Calculated properties

Crystal & Method & Remark & Valence offset (film less substrate) [eV] & Conduction offset (film less substrate) [eV] \\
\hline
Lu$_{2}$Sn$_{2}$O$_{7}$(110)/Li$_{2}$S(110) interface & r2SCAN+rVV10 with HSE06 band edges & - & -1.15 & -1.02 \\
CaO(100)/SiO$_{2}$(001) [I$\bar{4}$2d] interface & r2SCAN+rVV10 with HSE06 band edges & - & 1.27 & -1.25 \\
MgGeAs$_{2}$(110)/CdSiAs$_{2}$(110) interface & r2SCAN+rVV10 with HSE06 band edges & not checked against measurements & -0.12 & -0.06 \\
HfO$_{2}$(010) [Pbca]/InPO$_{4}$(011) interface & r2SCAN+rVV10 with HSE06 band edges & - & 0.573 & 2.05 \\
I-42d ZnSiAs2(100) on Fd-3m Si(100), fit 2 & HSE & this method missed its lab check & 0.25 & 0.81 \\
SrCaSn(100)/ZnSb$_{2}$O$_{6}$(101) interface & r2SCAN+rVV10 with HSE06 band edges & - & 3.16 & 0.96 \\
Ge$_{2}$As$_{2}$Te$_{5}$(0001)/rhombohedral MoS$_{2}$(0001) interface & r2SCAN+rVV10 with HSE06 band edges & - & 0.720 & -0.239 \\
Ag$_{3}$PO$_{4}$(100)/MgO(100) interface & r2SCAN+rVV10 with HSE06 band edges & - & 0.26 & -4.66 \\
As$_{2}$Te$_{3}$(201)/WS$_{2}$(0001) interface & r2SCAN+rVV10 with HSE06 band edges & - & 0.31 & -0.53 \\
AlN(0001)A/RbSmO$_{2}$(0001) interface & r2SCAN+rVV10 with HSE06 band edges & 4f levels left out & -2.26 & -1.50 \\
rhombohedral lithium cobalt oxide (10-14) on top of hexagonal molybdenum diselenide (0001), fit 2 & r2SCAN+rVV10 with HSE06 band edges & - & -0.982 & 1.87 \\
CuAlTe$_{2}$(103)/AgInS$_{2}$(103) interface & r2SCAN+rVV10 with dielectric-dependent hybrid r2SCAN band edges & not checked against measurements & 1.03 & 1.50 \\
Ge$_{2}$ON$_{2}$(100)/Li$_{2}$PdO$_{2}$(011) interface & r2SCAN+rVV10 with HSE06 band edges & - & -1.31 & -0.0944 \\
cubic CdS(110)/tetragonal HfO$_{2}$(100) interface & r2SCAN+rVV10 with HSE06 band edges & - & 1.63 & -2.56 \\
BaO(100)/Cu$_{3}$TaSe$_{4}$(100) interface & r2SCAN+rVV10 with HSE06 band edges & - & 0.0447 & 0.877 \\
Mg$_{2}$Si(110)/PbTe(100) interface & r2SCAN+rVV10 with HSE06 band edges & - & 0.591 & 0.743 \\
R-3 Ba2BiSbO6(10-14) on C2/m SrBi2O4(100) & r2SCAN+rVV10 with HSE06 band edges & - & 0.294 & -0.538 \\
AgAlTe$_{2}$(103)/AgInSe$_{2}$(103) interface, fit 3 & r2SCAN+rVV10 & not checked against measurements & 0.33 & 1.57 \\
MgS(100)/GaAs(100) interface & r2SCAN+rVV10 with HSE06 band edges & - & -2.19 & 0.343 \\
Sb$_{2}$Te$_{2}$Se(0001)/InP(111)B interface & r2SCAN+rVV10 with HSE06 band edges & - & -0.0895 & -1.26 \\
AlInAs$_{2}$(112) [zincblende (110)]/CdGeAs$_{2}$(110) interface, fit 3 & r2SCAN+rVV10 & not checked against measurements & -0.19 & 0.82 \\
CdZnTe$_{2}$(001) [zincblende (100)]/AgInTe$_{2}$(001) interface, fit 4 & HSE & not checked against measurements & -0.28 & 0.45 \\
AgI(110)/GaAs(110) interface & r2SCAN+rVV10 with HSE06 band edges & - & -0.570 & 0.400 \\
CdSiAs$_{2}$(110)/CdGeAs$_{2}$(110) interface, fit 3 & r2SCAN+rVV10 & this method missed its lab check & -0.27 & 0.72 \\